Computed values

NaYSe₂ [R3̄m], -2.4% (0001) biaxial strain by PBEsol → transverse speed of sound in a polycrystal 2.463 km/s, elastic Debye temperature 281.5 K
MoWSi₄ [Cmmm] by r2SCAN → transverse speed of sound in a polycrystal 4.998 km/s, elastic Debye temperature 688.7 K
ScY₂AlN₄ [Cmmm] by PBEsol → transverse speed of sound in a polycrystal 4.849 km/s, elastic Debye temperature 690.4 K
InAl2SbAs2 [I-4m2] by PBEsol → transverse speed of sound in a polycrystal 2.611 km/s, elastic Debye temperature 289.8 K
Zr₂TiB₆ [R3̄m] by PET-OMAD-S (machine-learned potential) → transverse speed of sound in a polycrystal 6.100 km/s, elastic Debye temperature 939.4 K
Hf₃C₂N [Immm] by PET-OMat-S (machine-learned potential) → transverse speed of sound in a polycrystal 3.713 km/s, elastic Debye temperature 529.9 K
MgCdZn₆O₈ [Cm] by MACE-MPA-0 (machine-learned potential) → transverse speed of sound in a polycrystal 2.560 km/s, elastic Debye temperature 366.4 K
ZrTa₃C₄ [Pm3̄m] by PBEsol → transverse speed of sound in a polycrystal 4.250 km/s, elastic Debye temperature 622.7 K